First-principles data

| Crystal | Symmetry | Functional | Unit-cell volume (hexagonal axes, Z = 9) [Å³] | Volume per atom [Å³] |
|---|---|---|---|---|
| TiS | R-3m | GGA-PBE | 274.3 | 15.24 |